DFT results

According to r²SCANh, HgBeSe2 (I-42d) has a formation enthalpy of -0.60 eV per atom.
At the HSE06+SOC level, the SiGe (Ge content 93.75%)–MgS heterointerface on GaAs(110) (remark: this method failed a lab check: barrier for electrons) shows a conduction band lineup (MgS measured from Si0.0625Ge0.9375) of 0.536 eV.
According to HSE06 hybrid DFT, Cd2BeO3 (310) (Cmc2_1) (top layer O, then Cd, from the bulk band edges) has a surface electron affinity (EA) of 4.05 eV.
According to PBE0, Ti on Hf's site next to a vacancy of Hf in monoclinic HfO2 (P21/c) (remark: the host may rearrange around Ti_Hf–v_Hf(-1); Ti_Hf–v_Hf can rearrange into a lower defect; the host may rearrange around v_Hf(-1)) has an Eb ((Ti_Hf-V_Hf)^-1 from Ti_Hf^0 + V_Hf^-1, isolated defects minus complex) of 0.49 eV.